Crystal & Symmetry & Theory & Sommerfeld coefficient γ [mJ/(mol K²)] \\
\hline
Nb4ZnSi & P4/mcc, No. 124 & PBEsol with the coupling to phonons & 16.42 \\